monoclinic Ca₂Ti₃O₈(311̄) slab (C2/m) / r2SCAN / surface formation energy: 0.7 J/m^2
laihunite (Fe₃Si₂O₈), (102) face / r2SCAN / surface formation energy: 0.8 J/m^2
pseudobrookite Fe₂TiO₅(001) slab, terminated by Fe over O / r2SCAN+U / surface formation energy: 1.1 J/m^2
tetragonal Cu₂Se(001) slab (P4₃2₁2) / r2SCAN+rVV10 (remark: perhaps lowered by a distortion) / surface formation energy: 0.5 J/m^2
orthorhombic Na₂Pd₃O₄(001) slab (Immm), terminated by Na over 2 O / r2SCAN (remark: The ionisation energy lies outside the usual range, so it may be wrong) / surface formation energy: 0.5 J/m^2
tetragonal FeBeSi(111) slab (P4/nmm), spin polarisation off / r2SCAN / surface formation energy: 2.4 J/m^2
hexagonal W₃BC₂(101̄0) slab (P6̄m2) / r2SCAN / surface formation energy: 2.7 J/m^2
tetragonal Pd₃Pt₂(107) slab (I4/mmm) / PBEsol / surface formation energy: 1.9 J/m^2
Pt4In (Imma), (001) surface, 6.9 Å film / rev-vdW-DF2 (remark: doubtful: it includes the strain energy of another functional's geometry) / surface formation energy: 2.0 J/m^2
C40 VSi₂(112̄1) slab / r2SCAN / surface formation energy: 2.0 J/m^2
MnCoAl2 (P4/mmm), (110) surface, ending in half a plane of MnCo over 2 Al / r2SCAN / surface formation energy: 2.3 J/m^2
monoclinic BiO₂(110) slab (C2/c), thickness t = 10.7 Å / PBEsol / surface formation energy: 0.9 J/m^2